{"compound": "Bi2VO5", "space_group": "C2/c, no. 15", "method": "r2SCAN+U", "shear modulus [GPa]": 32, "Young's modulus [GPa]": 82}
{"compound": "TiPt5Be4", "space_group": "P4/mmm, no. 123", "method": "DFT-r2SCAN", "shear modulus [GPa]": 110, "Young's modulus [GPa]": 283}
{"compound": "Ba2La2Sb2O", "space_group": "I4/mmm, no. 139", "method": "r2SCAN+rVV10", "shear modulus [GPa]": 24.4, "Young's modulus [GPa]": 63.0, "Poisson ratio": 0.29, "density [g/cm³]": 5.96, "hydrostatic bulk modulus [GPa]": 48.3, "universal anisotropy index": 0.52}
{"compound": "BaTiN2", "space_group": "P4/nmm, no. 129", "method": "r2SCAN+rVV10", "shear modulus [GPa]": 50, "Young's modulus [GPa]": 131}
{"compound": "Ca2Pt3InGe4", "space_group": "P-4m2", "method": "DFT-r2SCAN", "shear modulus [GPa]": 24.5, "Young's modulus [GPa]": 68.1, "Poisson ratio": 0.39, "density [g/cm³]": 9.05, "hydrostatic bulk modulus [GPa]": 102, "universal anisotropy index": 0.19}
{"compound": "SrZn2O3", "space_group": "Imm2, no. 44", "method": "DFT-r2SCAN", "shear modulus [GPa]": 42, "Young's modulus [GPa]": 112}
{"compound": "phase Pi Al3Si2O7(OH)3", "method": "DFT-r2SCAN", "shear modulus [GPa]": 92.6, "Young's modulus [GPa]": 227, "Poisson ratio": 0.23, "density [g/cm³]": 3.23, "hydrostatic bulk modulus [GPa]": 135, "universal anisotropy index": 0.38, "measured": "Al3Si2O7(OH)3 (phase pi): density 3.23 g/cm³"}
{"compound": "VSbO4", "space_group": "P2_1/m, no. 11", "method": "r2SCAN+rVV10", "shear modulus [GPa]": 19, "Young's modulus [GPa]": 47}